Simulation summary

## RuMnAs (Pnma)
DFT-r2SCAN results
ΔEf: -0.36 eV/atom

## cesium manganese chloride (CsMnCl3) (P63/mmc)
r2SCAN+U+rVV10 results
ΔEf: -1.98 eV/atom
observed: CsMnCl3 (CsMnCl3-I, rhombohedral, R-3m): formation enthalpy = -228.8 kcal/mol (298 K, solution calorimetry)

## Tl4SiO4 (I41/a)
DFT-r2SCAN results
ΔEf: -1.52 eV/atom

## Al3PAs2 (P3m1)
DFT-PBE results
ΔEf: -0.53 eV/atom

## MgLi2GeS4 (Pmn21)
DFT-r2SCAN results
ΔEf: -1.20 eV/atom

## zirconium triselenide (ZrSe3) (Cmcm)
r2SCAN+rVV10 results
ΔEf: -1.24 eV/atom

## LuRbSe2 (R-3m)
DFT-PBEsol results
ΔEf: -1.68 eV/atom

## cerium tetraboride (CeB4) (P4/mbm)
DFT-r2SCAN results
ΔEf: -0.67 eV/atom

## W5S6Se4 (Cm), nanosheet, 1 layer thick
PET-OMAD-S+D3(BJ) (machine-learned potential) results
ΔEf: -0.68 eV/atom

## MoCuKS4 (C2)
DFT-r2SCAN results
ΔEf: -0.84 eV/atom

## Tl2ClI (Amm2), nanosheet, 1 layer thick
MACE-MPA-0 (machine-learned potential) results
remark: doubtful: it includes the strain energy of another functional's geometry
ΔEf: -0.90 eV/atom

## BaBe2P2 (I4/mmm)
r2SCAN+rVV10 results
ΔEf: -0.88 eV/atom